Computed values

VPd₂Zn (Fmmm, #69) by PBEsol => volume of the conventional unit cell (16 atoms) 222.1 Å³
Ni₂Co₃V₃B₉N₉Cl₁₆ (P3m1, #156) by r2SCAN+rVV10 => volume of the conventional unit cell (Z = 1) 693.4 Å³
Ba3CoN2F (P4/mmm) by r2SCAN => unit cell volume 149.8 Å³, number of formula units Z 1
SnPbSi₄Ge₆ (C222, #21) by PET-OMAD-S (machine-learned potential) => unit cell volume (Z = 2) 572.5 Å³
Li4SrSb2 (R-3m) by PBEsol => unit cell volume (hexagonal axes) 471.9 Å³, number of formula units Z 3
Li₂PdTl (F4̄3m, #216) by PBE => conventional cell volume 274.1 Å³, number of formula units Z 4, volume per atom 17.13 Å³
Cu₂HgGeSeTe₃ (Cm, #8) by r2SCAN => volume of the conventional unit cell 436.3 Å³, number of atoms in the cell 16
YZn₈ (I4/mmm, #139) by r2SCAN => conventional cell volume (18 atoms) 290.2 Å³
NaBiSe₂ (Fd3̄m, #227) by PBE => unit cell volume 1761 Å³, number of formula units Z 16
Nb₃WO₈ (Immm, #71) by SCAN => unit cell volume 282.7 Å³, number of atoms in the cell 24
Ti₃Zn₃N (Fd3̄m, #227) by r2SCAN => unit cell volume 1482 Å³, number of atoms in the cell 112
Ca₃(BO₃)P (P6₃/mmc, #194) by r2SCAN => unit cell volume (16 atoms) 262.4 Å³, volume per atom 16.40 Å³
LaAu₂GeSi (I4mm, #107) by r2SCAN => unit cell volume (Z = 2) 202.6 Å³, volume per atom 20.26 Å³
KIrB (P6₃/mmc, #194) by r2SCAN => cell volume 114.5 Å³, number of formula units Z 2
Ba₂InSbSe₅ (Cmc2₁, #36) by BEEF-vdW => unit cell volume (36 atoms) 1142 Å³, volume per atom 31.73 Å³
La₃YO₆ (Cm, #8) by r2SCAN+rVV10 => cell volume 310.8 Å³, number of formula units Z 2
Cu₂Sn₂P₃Sb (C2, #5) by r2SCAN => cell volume (16 atoms) 365.6 Å³, volume per atom 22.85 Å³
YNi2Si2 (I4/mmm) by LDA => unit-cell volume (10 atoms) 140.8 Å³
Ti2Nb3Ni5 (P4/mmm) by r2SCAN+rVV10 => volume of the unit cell 136.9 Å³, number of atoms in the cell 10
PtCd₂ (Fm3̄m, #225) by MACE-MPA-0 (machine-learned potential) => cell volume (12 atoms) 267.6 Å³
Fe5Ga3C (P63/mcm) by r2SCAN => unit cell volume 213.8 Å³, number of formula units Z 2
Pd₅Ag₂As (I4/mmm, #139) by r2SCAN => cell volume (Z = 2) 250.2 Å³
NiTeO4 (P21/c) by r2SCAN+U => unit cell volume (12 atoms) 132.2 Å³, volume per atom 11.02 Å³
PbCd₃Se₂S₂ (Cm, #8) by LDA => cell volume V 420.6 Å³, number of formula units Z 2
SrPdCuP₂ (I4̄m2, #119) by r2SCAN => volume of the unit cell (Z = 2) 171.3 Å³
Rh5Zn4Sn (P4/mmm) by r2SCAN => conventional cell volume 139.7 Å³, number of formula units Z 1, volume per atom 13.97 Å³
PdGeS (P213) by r2SCAN+rVV10 => cell volume 204.8 Å³, number of formula units Z 4
ScNiSn (F-43m) by LDA => cell volume V 218.7 Å³, number of atoms in the cell 12
C₆H₄N₂S₄ (P2₁/c, #14) by rVV10 => cell volume V (Z = 2) 412.9 Å³
NaLi₃Sr₂Se₄ (Cm, #8) by PBEsol => unit cell volume (20 atoms) 476.2 Å³, volume per atom 23.81 Å³
BaGd2CoO5 (Immm) by r2SCAN+U => cell volume (18 atoms) 256.9 Å³
La₃Cu₃Sb₄ (I4̄3d, #220) by r2SCAN => unit cell volume 967.2 Å³, number of atoms in the cell 40